formula  symmetry  method  result
beta-Co  -  EAM (force field)  volume of the conventional unit cell (4 atoms) 45.27 Å³
SrAg5  P6/mmm, #191  rev-vdW-DF2  volume of the conventional unit cell (Z = 1) 131.2 Å³
PtAlIn3Ga  I2_12_12_1, #24  PBEsol  volume of the conventional unit cell 515.2 Å³; number of formula units Z 4
Al2In2PAsSb2  Fmm2  r²SCAN  volume of the conventional unit cell 895.2 Å³; number of formula units Z 4
Fe3RhAs8  P2/m, #10  r²SCAN  volume of the conventional unit cell 189.5 Å³; number of formula units Z 1
CsCl-type ScPt  -  PBE  volume of the conventional unit cell 36.06 Å³; number of formula units Z 1; volume per atom 18.03 Å³
VCu3  Pm-3m, #221  PBEsol  volume of the conventional unit cell (Z = 1) 49.22 Å³
La2Au4AgIn  R-3m  PBE  volume of the conventional unit cell (hexagonal axes, Z = 3) 567.7 Å³; volume per atom 23.65 Å³
PbAl2O5  Cmcm  HSE06  volume of the conventional unit cell (32 atoms) 369.3 Å³; volume per atom 11.54 Å³
KCO3  P2_1/c, #14  r²SCAN  volume of the conventional unit cell (Z = 4) 315.6 Å³
Co2Pd  I4/mmm  r²SCAN  volume of the conventional unit cell (6 atoms) 73.98 Å³; volume per atom 12.33 Å³
Ga7AlAs7Sb  R3m  r2SCAN+D3(BJ)  volume of the conventional unit cell (hexagonal axes) 1112 Å³; number of formula units Z 3
cubic Ag3PO4  -  BLYP  volume of the conventional unit cell 238.9 Å³; number of atoms in the cell 16; volume per atom 14.93 Å³
NiPt7  Fm-3m, #225  r²SCAN  volume of the conventional unit cell 475.5 Å³; number of formula units Z 4; volume per atom 14.86 Å³
ordered In0.5Ga0.25Al0.25As  P-42m, #111  r2SCAN+rVV10  volume of the conventional unit cell 202.2 Å³; number of atoms in the cell 8
Mn3PtAs  P-4m2, #115  HSE06  volume of the conventional unit cell 104.8 Å³; number of atoms in the cell 5; volume per atom 20.95 Å³
Ca2CuAu  Cmmm  PBEsol  volume of the conventional unit cell (Z = 2) 176.5 Å³
ordered W0.75Mo0.25Se2  Pmm2, #25  GFN1-xTB (tight binding)  volume of the conventional unit cell 228.5 Å³; number of atoms in the cell 12; volume per atom 19.04 Å³
KOCN  Ima2  r²SCAN  volume of the conventional unit cell 255.0 Å³; number of formula units Z 4; volume per atom 15.94 Å³
ordered ZnSe0.5Te0.25S0.25  I-42m, #121  r²SCAN  volume of the conventional unit cell (16 atoms) 371.6 Å³
Nb2TaMo  Fm-3m, #225  MS0  volume of the conventional unit cell (16 atoms) 272.7 Å³
rutile WO2  P42/mnm  PBEsol  volume of the conventional unit cell 66.01 Å³; number of atoms in the cell 6; volume per atom 11.00 Å³
TlScCl2F4  C2/m, #12  PBEsol  volume of the conventional unit cell (Z = 2) 293.3 Å³
RbSn3As3  Pnma, #62  r2SCAN+rVV10  volume of the conventional unit cell 838.6 Å³; number of formula units Z 4
Pd2Ni3  Immm, #71  MACE-MPA-0 (machine-learned potential)  volume of the conventional unit cell (Z = 2) 128.6 Å³
ZnMg4Se2Te3  C2/m, #12  PBEsol  volume of the conventional unit cell 467.7 Å³; number of formula units Z 2
B1 TiC  -  r²SCAN  volume of the conventional unit cell 81.35 Å³; number of atoms in the cell 8; volume per atom 10.17 Å³
rock-salt ScN  Fm-3m  TPSS  volume of the conventional unit cell 91.79 Å³; number of formula units Z 4
Ag2GaAlSe4  I-4, #82  PBEsol  volume of the conventional unit cell 386.7 Å³; number of formula units Z 2; volume per atom 24.17 Å³
SrAuSn3  I4mm, #107  r²SCAN  volume of the conventional unit cell 278.0 Å³; number of atoms in the cell 10
PdNiAl3  P3m1, #156  PET-OMat-S (machine-learned potential)  volume of the conventional unit cell (Z = 1) 75.12 Å³
MnFeNi6  P4/mmm, #123  LDA  volume of the conventional unit cell 82.66 Å³; number of atoms in the cell 8; volume per atom 10.33 Å³